Simulation summary

When Mg2Ga2Se2S3 (P-3m1) is calculated with r²SCAN+rVV10, the hydrostatic bulk modulus is 39.5 GPa.